Computed values

* Hf4 Ir1 Ru3 (I4/mmm): r2SCAN spin contribution to the total magnetic moment with SOC 0.33 μB per formula unit
* Ag1 Ba1 O9 P3 (P212121), self-trapped hole (STH): r2SCAN polaron binding energy 1.27 eV, height of the level above the top of the valence band 2.58 eV, energy cost of the lattice distortion 1.31 eV, hopping barrier 0.50 eV
* O3 Sr2 Zn1 (Immm): r2SCAN a-axis electron effective mass 0.47 mₑ, effective mass of electrons along the crystallographic b axis 0.54 mₑ, electron effective mass along [001] 0.67 mₑ
* Ga3O3(AsO4) (R3m): r2SCAN heat capacity per unit mass at constant volume and 298 K 0.500 J/g·K